DFT results

hexagonal Ni$_{2}$TiGe in P6$_{3}$/mmc, #194 was studied in r²SCAN, where its interband ε$_{2}$ at 0.5 eV equals 7.1, its interband ε$_{2}$ at 0.75 eV equals 16, its interband ε$_{2}$ at 1 eV equals 40, its interband ε$_{2}$ at 1.25 eV equals 23, its interband ε$_{2}$ at 1.5 eV equals 19 and its interband ε$_{2}$ at 2 eV equals 24. Ta2V3Mo in R-3m was studied in r²SCAN, where its interband ε$_{2}$ at 0.5 eV equals 48, its interband ε$_{2}$ at 0.75 eV equals 37, its interband ε$_{2}$ at 1 eV equals 36, its interband ε$_{2}$ at 1.25 eV equals 37, its interband ε$_{2}$ at 1.5 eV equals 42 and its interband ε$_{2}$ at 2 eV equals 38. orthorhombic MgRuB in Fddd, #70 was studied in r²SCAN, where its interband ε$_{2}$ at 3 eV equals 12 and its interband ε$_{2}$ at 5 eV equals 11. Within r²SCAN, hexagonal Zr$_{2}$CoAl$_{3}$ in P6$_{3}$/mmc, #194 is found to have an interband ε$_{2}$ at 0.5 eV of 43, an interband ε$_{2}$ at 0.75 eV of 53, an interband ε$_{2}$ at 1 eV of 42, an interband ε$_{2}$ at 1.25 eV of 32, an interband ε$_{2}$ at 1.5 eV of 22 and an interband ε$_{2}$ at 2 eV of 22. Within r²SCAN, tetragonal Sc$_{3}$MoRu$_{4}$ in P4/mmm, #123 is found to have an interband ε$_{2}$ at 0.5 eV of 70, an interband ε$_{2}$ at 0.75 eV of 26, an interband ε$_{2}$ at 1 eV of 24, an interband ε$_{2}$ at 1.25 eV of 28, an interband ε$_{2}$ at 1.5 eV of 35 and an interband ε$_{2}$ at 2 eV of 24. Within r²SCAN, tetragonal LaAu$_{6}$Al in P4/mmm, #123 is found to have an interband ε$_{2}$ at 3 eV of 7.9 and an interband ε$_{2}$ at 5 eV of 5.7. A15 Zr3Au in Pm-3n was studied in r²SCAN, where its interband ε$_{2}$ at 3 eV equals 11 and its interband ε$_{2}$ at 5 eV equals 7.3. hexagonal SrNiSb in P$\bar{6}$m2, #187 was studied in r2SCAN+rVV10, where its interband ε$_{2}$ at 3 eV equals 3.1 and its interband ε$_{2}$ at 5 eV equals 5.7. Within r²SCAN, tetragonal La$_{2}$InAl$_{2}$ in P4/mbm, #127 is found to have an interband ε$_{2}$ at 3 eV of 11 and an interband ε$_{2}$ at 5 eV of 7.8. Within r²SCAN, orthorhombic ScNi$_{2}$In in Pmma, #51 is found to have an interband ε$_{2}$ at 0.5 eV of 63, an interband ε$_{2}$ at 0.75 eV of 37, an interband ε$_{2}$ at 1 eV of 31, an interband ε$_{2}$ at 1.25 eV of 32, an interband ε$_{2}$ at 1.5 eV of 27 and an interband ε$_{2}$ at 2 eV of 19. orthorhombic Ba$_{2}$Pd$_{3}$ in Cmce, #64 was studied in r²SCAN, where its interband ε$_{2}$ at 0.5 eV equals 24, its interband ε$_{2}$ at 0.75 eV equals 19, its interband ε$_{2}$ at 1 eV equals 17, its interband ε$_{2}$ at 1.25 eV equals 16, its interband ε$_{2}$ at 1.5 eV equals 16 and its interband ε$_{2}$ at 2 eV equals 13. tetragonal EuMgPb$_{2}$ in P4/mmm, #123 was studied in r²SCAN, where its interband ε$_{2}$ at 3 eV equals 8.5 and its interband ε$_{2}$ at 5 eV equals 6.4. cubic Nb$_{3}$W$_{5}$ in Im$\bar{3}$m, #229 was studied in r²SCAN, where its interband ε$_{2}$ at 3 eV equals 20 and its interband ε$_{2}$ at 5 eV equals 23. Within r²SCAN, orthorhombic CaIn$_{6}$Bi in Cmmm, #65 is found to have an interband ε$_{2}$ at 3 eV of 7.8 and an interband ε$_{2}$ at 5 eV of 2.6. monoclinic TiPd$_{8}$Al$_{2}$ in C2/m, #12 was studied in r²SCAN, where its interband ε$_{2}$ at 0.5 eV equals 84, its interband ε$_{2}$ at 0.75 eV equals 54, its interband ε$_{2}$ at 1 eV equals 38, its interband ε$_{2}$ at 1.25 eV equals 30, its interband ε$_{2}$ at 1.5 eV equals 34 and its interband ε$_{2}$ at 2 eV equals 33. tetragonal ScMgPt$_{6}$ in P4/mmm, #123 was studied in r²SCAN, where its interband ε$_{2}$ at 3 eV equals 15 and its interband ε$_{2}$ at 5 eV equals 9.2. WMo3B4 in Imm2 was studied in r²SCAN, where its interband ε$_{2}$ at 3 eV equals 13 and its interband ε$_{2}$ at 5 eV equals 16. Within r²SCAN, Hf2VRu5B2 in P4/mbm is found to have an interband ε$_{2}$ at 0.5 eV of 10, an interband ε$_{2}$ at 0.75 eV of 9.8, an interband ε$_{2}$ at 1 eV of 16, an interband ε$_{2}$ at 1.25 eV of 20, an interband ε$_{2}$ at 1.5 eV of 33 and an interband ε$_{2}$ at 2 eV of 33. trigonal SrMgAg$_{2}$Zn$_{2}$ in P$\bar{3}$m1, #164 was studied in r²SCAN, where its interband ε$_{2}$ at 0.5 eV equals 33, its interband ε$_{2}$ at 0.75 eV equals 19, its interband ε$_{2}$ at 1 eV equals 22, its interband ε$_{2}$ at 1.25 eV equals 24, its interband ε$_{2}$ at 1.5 eV equals 14 and its interband ε$_{2}$ at 2 eV equals 9.2. orthorhombic Ca$_{2}$Pd$_{5}$Si$_{3}$ in Ibam, #72 was studied in r²SCAN, where its interband ε$_{2}$ at 0.5 eV equals 121, its interband ε$_{2}$ at 0.75 eV equals 61, its interband ε$_{2}$ at 1 eV equals 37, its interband ε$_{2}$ at 1.25 eV equals 27, its interband ε$_{2}$ at 1.5 eV equals 22 and its interband ε$_{2}$ at 2 eV equals 11. Mg6Rh2Ag in P42/mnm was studied in r²SCAN, where its interband ε$_{2}$ at 0.5 eV equals 79, its interband ε$_{2}$ at 0.75 eV equals 57, its interband ε$_{2}$ at 1 eV equals 37, its interband ε$_{2}$ at 1.25 eV equals 22, its interband ε$_{2}$ at 1.5 eV equals 14 and its interband ε$_{2}$ at 2 eV equals 12. rhombohedral YNiRu$_{2}$Ga$_{4}$ in R$\bar{3}$m, #166 was studied in r²SCAN, where its interband ε$_{2}$ at 3 eV equals 9.9 and its interband ε$_{2}$ at 5 eV equals 7.7. Within r²SCAN, BaPd3Sn2 in P6/mmm is found to have an interband ε$_{2}$ at 3 eV of 7.3 and an interband ε$_{2}$ at 5 eV of 6.7. Ga2ZnMgLa in I-4m2, #119 was studied in r²SCAN, where its interband ε$_{2}$ at 0.5 eV equals 46, its interband ε$_{2}$ at 0.75 eV equals 38, its interband ε$_{2}$ at 1 eV equals 38, its interband ε$_{2}$ at 1.25 eV equals 34, its interband ε$_{2}$ at 1.5 eV equals 25 and its interband ε$_{2}$ at 2 eV equals 21.